First-principles data

* ZrSn4S2Se8 in P3m1, Te substituting for Se (site 5 of 8), 1 in 24: LDA (remark: doubtful: it includes the strain energy of another functional's geometry) substitution energy 0.58 eV